Computed values

[r2SCAN+rVV10] cubic PaCs2At6 (No. 225): unit cell volume = 1795 Å³, number of atoms in the cell = 36
[r²SCAN] RaPd3Ga2 (P6/mmm): conventional cell volume = 118.6 Å³, number of atoms in the cell = 6
[r²SCAN] tetragonal AlNi14Si (No. 123): unit cell volume (16 atoms) = 170.1 Å³
[PET-OMAD-S (machine-learned potential)] tetragonal IrLaGe3 (No. 107): cell volume V = 194.7 Å³, number of formula units Z = 2, volume per atom = 19.47 Å³
[DFT-LDA] NiAs-type scandium monotelluride (No. 194): unit cell volume (Z = 2) = 94.79 Å³
[GGA-PBE] stolzite (lead(II) tungstate): volume of the conventional unit cell = 379.0 Å³, number of formula units Z = 4, volume per atom = 15.79 Å³
[r²SCAN] tetragonal CuBaPTe4 (No. 82): cell volume (Z = 2) = 516.3 Å³
[PET-MAD-S 1.6 (machine-learned potential)] zinc-blende copper monochloride: cell volume V = 153.0 Å³, number of atoms in the cell = 8, volume per atom = 19.13 Å³
[r²SCAN] tetragonal La2AsO2 (No. 139): unit-cell volume (Z = 2) = 214.3 Å³
[BEEF-vdW] monoclinic SnZnCu2Se3S (No. 8): unit cell volume = 377.8 Å³, number of formula units Z = 2
[MACE-MPA-0 (a learned potential that was trained on PBE), at its own relaxed structure and not DFT's] brucite (MDH): unit cell volume (Z = 1) = 42.25 Å³, volume per atom = 8.450 Å³
[r²SCAN] orthorhombic Hg2CdTe3 (No. 22): volume of the unit cell = 674.2 Å³, number of atoms in the cell = 24
[r²SCAN] Zr2Nb2CB3 (Cmmm): cell volume (Z = 2) = 208.0 Å³, volume per atom = 13.00 Å³
[SevenNet-l3i5 (machine-learned potential)] monoclinic PtSbAs (No. 14): volume of the conventional unit cell = 261.2 Å³, number of atoms in the cell = 12, volume per atom = 21.77 Å³
[r²SCAN] rhombohedral V15SbSi8O56 (No. 146): conventional cell volume (hexagonal axes) = 3235 Å³, number of formula units Z = 3
[r²SCAN] rhombohedral Pd2Th3 (No. 148): unit-cell volume (hexagonal axes) = 1167 Å³, number of atoms in the cell = 45
[MACE-MPA-0 (machine-learned potential)] 4H-zinc(II) sulfide: conventional cell volume = 161.9 Å³, number of formula units Z = 4
[PBE+D3(BJ)] orthorhombic Bi4O4Cl3Br (No. 38): unit cell volume = 461.7 Å³, number of formula units Z = 2
[GGA-PBEsol] trigonal WMo2O9 (No. 164): volume of the conventional unit cell (12 atoms) = 164.1 Å³, volume per atom = 13.68 Å³
[MACE-MPA-0+D3(BJ) (machine-learned potential)] wurtzite AlP (P63mc): unit cell volume (4 atoms) = 80.94 Å³, volume per atom = 20.24 Å³
[r2SCAN+rVV10] AgScTe2 (R-3m): unit cell volume (hexagonal axes, 12 atoms) = 316.9 Å³
[HSEsol] Ti2Zn (P-62m) (remark: doubtful: the cell's symmetry or starting geometry may have kept it from a lower structure): unit cell volume = 94.79 Å³, number of formula units Z = 2
[r²SCAN] monoclinic V5TaN3 (No. 8): unit-cell volume (18 atoms) = 195.6 Å³, volume per atom = 10.86 Å³
[r²SCAN] tetragonal AgThSbO (No. 129): cell volume (8 atoms) = 164.4 Å³